With r2SCAN+rVV10, we obtain for Zn₂O(CN₂) (space group Pmn2₁) a cell volume (12 atoms) of 142.0 Å³.
Calculations on C4H7BrINS2 (space group Cc) with PET-MAD-S 1.6 (machine-learned potential) yield a cell volume V (64 atoms) of 950.7 Å³.